Calculated properties

[r²SCAN] LiSnS in C2/m: shear modulus G = 17 GPa, Young modulus = 44 GPa
[HSE] 2H-copper scandium oxide, Cl(O) center (remark: further charges may be stable): (1+/1-) thermodynamic transition level above the valence band edge = 2.83 eV, (1+/1-) thermodynamic transition level below the conduction band edge = 0.84 eV
[r²SCAN] Ca3Ag2Ge4 in #12: density of states at the Fermi level = 0.38 per eV per atom
[HSE] Ni6Ga4AlTl in #139: lowest ω_opt(Γ) (< 0 if imaginary) = 63.45 cm⁻¹
[r²SCAN] Rh3AuGe4 in #6: plasma frequency = 3.58 eV, rms electron group velocity at EF = 6.42 ×10⁵ m/s, resistivity–mean free path product (ρλ) = 26.6 ×10⁻¹⁶ Ω m², minimum plasma energy ħω_p = 2.60 eV, ħω_p (max) = 4.96 eV, resistivity–mean free path product along the best axis = 14.4 ×10⁻¹⁶ Ω m²
[PBEsol+DMFT] (110) Fe5Pt3PdNi surface in #99, d_slab = 3.8 Å: largest persistent d-electron local moment in the paramagnet = 2.897 Bohr magnetons, largest instantaneous d-shell magnetic moment = 3.012 Bohr magnetons
[r²SCAN] ZnPS3, neutral V(P) center in a sheet, supercell of 30 atoms: calculated widest band gap in the vicinity of the Fermi level = 1.172 eV, calculated gap between the highest occupied and lowest unoccupied levels = 0.683 eV
[r2SCAN+SOC] SrAgCu2Sb2 in #164, Ga(Sb) center, 1 out of 8: electronic density of states near the Fermi level (within about 0.4 eV) = 0.358 states/eV per atom
[r2SCAN+rVV10] C15H13ClN4O2 in #2: N 2p PDOS per atom integrated over occupied states = 3.6, occupied N 2p band center relative to the valence band maximum = -4.45 eV, Cl 3p PDOS per atom integrated over occupied states = 5.1, occupied Cl 3p band center relative to the valence band maximum = -3.16 eV
[r2SCAN+rVV10] hexagonal Sm(0001)/delafossite PtCoO2(01-12) junction: work of separation W_sep = 4.03 J m⁻², closest atomic contact across the interface = 2.16 angstrom, CPD = -1.65 eV
[r2SCAN+rVV10] orthorhombic Pt2Ge3(100)/hexagonal Mg(10-10) junction: closest atomic contact across the interface = 2.53 angstrom, CPD = 1.09 eV
[r2SCAN+rVV10] Ba4Zr3O10 in #139: B0 = 143 GPa
[r²SCAN] Na3Dy3HfS8 in R-3m (remark: 4f levels left out): distance to the convex hull = 0.0 meV per atom, crystallographic density Dx = 4.66 g/cc, formation energy with SOC = -2.073 eV/atom
[r2SCAN+rVV10] Fr2TlAgI6 in Fm-3m: Fermi-level DOS projected onto Tl 6s orbitals (per eV per Tl atom) = 0.12, Fermi-level DOS projected onto Tl 6p orbitals (per eV per Tl atom) = 0.042, Fermi-level DOS projected onto Ag 4d orbitals (per eV per Ag atom) = 0.39, Fermi-level DOS projected onto I 5p orbitals (per eV per I atom) = 0.36
[Stillinger-Weber (force field)] ZnHg4Se2Te3 in #8: volume per atom = 30.1 A^3/atom
[DFT-LDA] Cs3WO3F3 in #146 (remark: doubtful: it includes the strain energy of another functional's geometry): formation enthalpy = -2.79 eV/atom